Calculated properties

compound & space group & theory & cell volume per atom [Å3/atom] \\
\hline
tetragonal SnCe$_3$La$_3$Mg & P$\bar{4}$m2, tetragonal & SevenNet-l3i5 (machine-learned potential) & 30 \\
orthorhombic GaAgTeS & I2$_1$2$_1$2$_1$, orthorhombic & r2SCAN & 26 \\